Simulation summary

r2SCAN+rVV10 shifted to the HSE06 gap gives Ba5Cd2As4O2 [C2/m] a refractive index at 589 nm in a direction 21° from the a axis of 3.41, a refractive index along the b axis at 589 nm of 3.50 and a n(589 nm) at 63° from c of 3.79.